Calculated properties

NiAg8 (#139)
functional: EAM (force field)
conventional cell volume: 297.9 Å³
number of formula units Z: 2
volume per atom: 16.55 Å³

NpTeI (#59)
functional: r2SCAN+rVV10
conventional cell volume (Z = 2): 244.8 Å³

Sr2Sn2Se3S (#8)
functional: DFT (r2SCAN)
conventional cell volume: 467.2 Å³
number of formula units Z: 2

Mg14AlGa (#38)
functional: CHGNet 0.3.0 (machine-learned potential)
conventional cell volume (32 atoms): 702.6 Å³

H2Hg2SiO5 (#44)
functional: MACE-MPA-0 (machine-learned potential)
remark: doubtful: it relaxed to a cell whose proportions differ from the given one's by over 8%
conventional cell volume (40 atoms): 607.6 Å³

Ba2In (#139)
functional: DFT (r2SCAN)
conventional cell volume: 292.6 Å³
number of atoms in the cell: 6
volume per atom: 48.76 Å³

6H-CdI2 (#164)
functional: PBE+D3(BJ)
conventional cell volume: 319.2 Å³
number of formula units Z: 3

Fr2SrCaBi2 (#26)
functional: r2SCAN+rVV10
conventional cell volume: 528.4 Å³
number of formula units Z: 2
volume per atom: 44.03 Å³